compound & symmetry & system & method & remark & result \\
\hline
BaNa$_2$Y & P4/mmm & - & PBEsol & doubtful & mean Fermi velocity 2.296 10⁵ m/s \\
CaSn$_2$Sb & P4/mmm & (001) biaxial strain, ε = -1.5% & HSE06 & doubtful & mean Fermi velocity 7.822 10⁵ m/s; energy relative to the unstrained cell 2.925 meV/atom \\
AgCuAl$_2$ & R3m & - & revTPSS & doubtful & mean Fermi velocity 7.561 10⁵ m/s \\
ordered Ti$_{0.5}$Zr$_{0.5}$ & P2$_1$/m & fixed TiTa cell & PBEsol & doubtful & mean Fermi velocity 2.511 10⁵ m/s \\